DFT results

[r2SCAN with HSE06 band edges] AgHg2BS4 [Pmn21], S vacancy, site 4b at 0.21 0.68 0.58, in the growth that favours it most (remark: further charges may be stable): energy of defect formation with the Fermi level at the gap centre = 0.34 eV
[r2SCAN with HSE06 band edges] GaAl2N3 [Cc, No. 9], Si substitutional on Al, 4a site (0.5, 0.08, 0.5), most favorable growth conditions for the defect: energy of defect formation with the Fermi level at the gap centre = -0.47 eV
[r2SCAN with HSE06 band edges] Ca2HfO4 [Pbam, No. 55], Cl substitutional on O, Wyckoff position 4g (0.23, 0.04, 0), chemical potential limit giving the lowest defect formation energy (remark: further charges may be stable): energy of defect formation with the Fermi level at the gap centre = 0.14 eV
[r2SCAN with HSE06 band edges] CuPt-ordered GaAlAs2, vacancy on the As sublattice, 3a site (0, 0, 0.62), most favorable growth conditions for the defect (remark: further charges may be stable): energy of defect formation with the Fermi level at the gap centre = 2.94 eV
[r2SCAN with HSE06 band edges] Mg2Si [Fm-3m, No. 225], Si self-interstitial, at the defect's most favorable μ limit (remark: further charges may be stable): energy of defect formation with the Fermi level at the gap centre = 2.27 eV
[r2SCAN+rVV10 with HSE06 band edges] MgHgSn2As4 [I-4, No. 82], Al substitutional on Sn, 2b lattice site, (x, y, z) = (0, 0, 0.5), growth limit where this defect forms most easily: energy of defect formation with the Fermi level at the gap centre = 0.67 eV
[r2SCAN with HSE06 band edges] LaSiBO5 [P31, No. 144], B-on-Si antisite, at the defect's most favorable μ limit: energy of defect formation with the Fermi level at the gap centre = -0.55 eV
[r2SCAN+rVV10 with HSE06 band edges] Zn2TeSe [I-42d, No. 122], Ni substitutional on Zn, at the defect's most favorable μ limit: energy of defect formation with the Fermi level at the gap centre = 0.68 eV
[r2SCAN with HSE06 band edges] Mg2AsN3 [Cmc21, No. 36], interstitial H, at the defect's most favorable μ limit: energy of defect formation with the Fermi level at the gap centre = 1.29 eV
[r2SCAN with HSE06 band edges] ScAlN2 [Pmc21, No. 26], Nd substitutional on Sc, at the defect's most favorable μ limit: energy of defect formation with the Fermi level at the gap centre = 0.74 eV
[r2SCAN with HSE06 band edges] ZnInGaO4 [R3m, No. 160], Pt substitutional on In, at the defect's most favorable μ limit (remark: further charges may be stable): energy of defect formation with the Fermi level at the gap centre = -0.14 eV
[r2SCAN with HSE06 band edges] trirutile-type Bi2MgO6, vacancy on the O sublattice, 4f position, fractional coordinates 0.3, 0.3, 0, host decomposition products as atomic reservoirs (remark: further charges may be stable): energy of defect formation with the Fermi level at the gap centre = 0.01 eV
[r2SCAN+rVV10 with HSE06 band edges] galena (PbS) [Fm-3m], interstitial Ru, in the growth that favours it most (remark: further charges may be stable): energy of defect formation with the Fermi level at the gap centre = 3.18 eV
[r2SCAN with HSE06 band edges] BaSrMgSi2O7 [P21], F on O's site, site 2a at 0.24 0.69 0.13, in the growth that favours it most: energy of defect formation with the Fermi level at the gap centre = 0.04 eV
[r2SCAN with HSE06 band edges] SrBe3O4 [P-62c, No. 190], Be self-interstitial, at the defect's most favorable μ limit: energy of defect formation with the Fermi level at the gap centre = 1.65 eV
[r2SCAN+rVV10 with HSE06 band edges] cristobalite-like GeSe2 [I-42d, No. 122], F substitutional on Se, at the defect's most favorable μ limit: energy of defect formation with the Fermi level at the gap centre = 1.12 eV
[r2SCAN with HSE06 band edges] Ba2ScO3F [I4mm, No. 107], Zr substitutional on Sc, at the defect's most favorable μ limit (remark: further charges may be stable): energy of defect formation with the Fermi level at the gap centre = -1.10 eV
[r2SCAN with HSE06 band edges] AgCoO2 [P63/mmc, No. 194], S substitutional on O, Wyckoff 4f, x = 1/3, y = 2/3, z = 0.16, chemical potentials most favourable to this defect: energy of defect formation with the Fermi level at the gap centre = 3.55 eV
[r2SCAN with HSE06 band edges] Mg2ZnSeS2 [Cmc21, No. 36], Al substitutional on Zn, at the defect's most favorable μ limit (remark: further charges may be stable): energy of defect formation with the Fermi level at the gap centre = -0.54 eV
[r2SCAN+rVV10 with HSE06 band edges] α-GaGeTe, I substitutional on Te, at the defect's most favorable μ limit: energy of defect formation with the Fermi level at the gap centre = 1.29 eV
[r2SCAN with HSE06 band edges] YSc3O6 [P21/m, No. 11], N substitutional on O, 2e site, x = 0.92, y = 0.25, z = 0.59, in the growth limit that most favours the defect: energy of defect formation with the Fermi level at the gap centre = 1.80 eV
[r2SCAN with HSE06 band edges] CaPdP2O7 [Imma], La on Ca's site, in the growth that favours it most (remark: further charges may be stable): energy of defect formation with the Fermi level at the gap centre = 0.98 eV
[r2SCAN with HSE06 band edges] Y3Ga5O12 [Ia-3d, No. 230], vacancy on the O sublattice, at the defect's most favorable μ limit (remark: further charges may be stable): energy of defect formation with the Fermi level at the gap centre = 0.82 eV
[r2SCAN with HSE06 band edges] filled skutterudite CeFe4P12 [Im-3], O on P's site, in the growth that favours it most: energy of defect formation with the Fermi level at the gap centre = 3.12 eV